Formula & Space group & Method & Refractive index along the a axis at 589 nm & Refractive index along the b axis at 589 nm & Refractive index for 589 nm light polarised parallel to the c-axis \\
\hline
orthorhombic Dy₂BaTe₄ & Pnma & r²SCAN+rVV10 shifted to the HSE06 gap & 3.11 & 3.28 & 3.20 \\